{"formula": "ZnNi5", "sg": "P-62m", "xc": "DFT (LDA)", "remark": "doubtful: it includes the strain energy of another functional's geometry", "relative total energy (Cmmm phase taken as zero) [meV atom⁻¹]": 20.92}